HSE predicts that F_O–V_Hf in o-HfO2 (space group Pca21, no. 29) (remark: F_O–v_Hf can rearrange into a lower defect; v_Hf(-4) may not be converged; v_Hf can rearrange into a lower defect) has an association energy (isolated defects minus complex) for Fermi level in the middle of the gap of 1.72 eV.